Calculated properties

Formula & Space group & Case & Method & Remark & Calculated band gap [eV] \\
\hline
BaMn(PO4)2 & P-3 & - & HSE06 hybrid DFT & - & 3.60 \\
BiAsO4 & I41/a & - & DD-RSH-CAM with spin-orbit coupling & - & 4.71 \\
Mg2In3CrS8 & R-3m & - & HSE06 hybrid DFT & - & 2.58 \\
B19 VPt & Pmma & +4.5% uniaxial strain along [001] & LAK & - & 0.00 \\
Cd3Zn3SeTe5 & P3m1 & at 1.5 GPa & HSE06 hybrid DFT & - & 1.19 \\
Zn3TeO6 & R-3 & - & HSE06 hybrid DFT & - & 3.38 \\
Si3Sb4 & Fd-3m & - & HSE12s & - & 0.00 \\
Ti4AlSiN2 (11-20) surface & P-6m2 & 5.9 Å film & HSE06 hybrid DFT & - & 0.00 \\
CaLaMn4Ge4 & P4/mmm & - & HSE06 hybrid DFT & - & 0.00 \\
MgCoF4 & I41md & - & r2SCAN+U & - & 4.00 \\
CaAu4Ge & Pmma & - & HSE06 hybrid DFT & - & 0.00 \\
Rh6Zn5P & Immm & - & r2SCAN meta-GGA & - & 0.00 \\
BaY2Ag3 & P4/mmm & - & r2SCAN meta-GGA & - & 0.00 \\
AuZnI3 & C2/m & - & HSEsol & doubtful: the cell's symmetry or starting geometry may have kept it from a lower structure & 1.74 \\
C17H15NO3 & P-1 & - & HSE06 hybrid DFT & - & 3.14 \\
MgNiSn2O6 & R3 & spins alternating (10-10) planes & HSE06 hybrid DFT & - & 3.72 \\